- AlSiCN (P3m1): HSE06 unit cell volume (4 atoms) 41.40 Å³
- Mg4GeSe6 (Cc): r2SCAN+rVV10 unit cell volume 1105 Å³, number of atoms in the cell 44